1. Cu2ZnSiS2Se2 (space group Fmm2), -2% biaxial strain in the (001) plane: DFT-HSE06 lowest optical-branch frequency at the BZ center (negative for an imaginary mode) 71.83 cm⁻¹
2. MgAl2GeN4 (space group I-4): PET-MAD-S 1.6 (machine-learned potential) lowest optical-branch frequency at the BZ center (negative for an imaginary mode) 284.9 cm⁻¹
3. Ca3SrO4 (space group Cmmm): rigid-ion Morse (force field) lowest optical-branch frequency at the BZ center (negative for an imaginary mode) 131.7 cm⁻¹
4. L12 Fe3Pt (space group Pm-3m), +1.5% biaxial strain in the (111) plane: MACE-MPA-0 (machine-learned potential) lowest optical-branch frequency at the BZ center (negative for an imaginary mode) 121.3 cm⁻¹
5. AsFCl2 (space group Cm), P = 3 GPa: r2SCAN+D3(BJ) lowest optical-branch frequency at the BZ center (negative for an imaginary mode) 84.38 cm⁻¹
6. P4SO6 (space group P21/c): r2SCAN+D3(BJ) lowest optical-branch frequency at the BZ center (negative for an imaginary mode) 40.84 cm⁻¹
7. La6MnZnN2 (space group I4/mmm): MACE-MPA-0 (machine-learned potential) lowest optical-branch frequency at the BZ center (negative for an imaginary mode) 46.77 cm⁻¹
8. RuGa2 (space group Fddd): rev-vdW-DF2 lowest optical-branch frequency at the BZ center (negative for an imaginary mode) 82.72 cm⁻¹
9. Cd4S2SeTe (space group R3m), uniaxial [1-100] strain of +0.75%: PET-OMAD-S (machine-learned potential) lowest optical-branch frequency at the BZ center (negative for an imaginary mode) 24.62 cm⁻¹
10. BeCd2STe2 (space group P6_3mc): DFT-PBEsol lowest optical-branch frequency at the BZ center (negative for an imaginary mode) 19.20 cm⁻¹, directionally averaged lattice thermal conductivity κL at 300 K 3.038 W m⁻¹ K⁻¹, in-plane (⊥ c) lattice thermal conductivity at 300 K 3.838 W m⁻¹ K⁻¹, isotopically pure lattice thermal conductivity κ_pure at 300 K, averaged over x, y and z 3.119 W m⁻¹ K⁻¹
11. TiGe (space group Pnma), keeping the ZrGe lattice: PET-MAD-S 1.6 (machine-learned potential) lowest optical-branch frequency at the BZ center (negative for an imaginary mode) 89.68 cm⁻¹
12. BaCuSn (space group P-6m2): DFT-r2SCAN lowest optical-branch frequency at the BZ center (negative for an imaginary mode) 65.09 cm⁻¹
13. MgHf3O4 (space group Pm-3m), keeping the MgHf3N4 lattice: DFT-HSE06 lowest optical-branch frequency at the BZ center (negative for an imaginary mode) -420.4 cm⁻¹
14. Sr4CdCuP2As2 (space group Pm): SevenNet-l3i5 (machine-learned potential) lowest optical-branch frequency at the BZ center (negative for an imaginary mode) 44.32 cm⁻¹
15. AlPb2TaO6 (space group Fm-3m): DFT-PBEsol lowest optical-branch frequency at the BZ center (negative for an imaginary mode) 30.70 cm⁻¹
16. L10 iron platinum, uniaxial [100] strain of +3%: DFT-PBEsol lowest optical-branch frequency at the BZ center (negative for an imaginary mode) 165.3 cm⁻¹